monoclinic La2TiVO6 (P21/c, #14) by r²SCAN+U → Néel temperature 33 K, mean-field estimate of the ordering temperature 50 K, Curie–Weiss temperature -92 K, magnon bandwidth W 13 meV, highest magnon speed 7.6 km s⁻¹, smallest spin wave velocity 2.7 km s⁻¹
monoclinic Cs2NaBP2 (C2/m, #12) by r²SCAN+rVV10 → hull distance 0.0 meV atom⁻¹, crystal binding energy relative to isolated atoms 3.24 eV per atom, density ρ 3.21 g cm⁻³